With r2SCAN+rVV10, we obtain for Cs$_3$SmHo$_2$S$_6$ (#12) (remark: 4f levels left out) an energy above hull of 4 meV/atom and a density of 5.15 g/cm³. Calculations on NaH$_2$SeI (#51) with r2SCAN+rVV10 yield an energy above hull of 35 meV/atom, a cohesive energy of 2.55 eV/atom, a density of 3.11 g/cm³ and a formation energy with spin-orbit coupling of -0.555 eV/atom.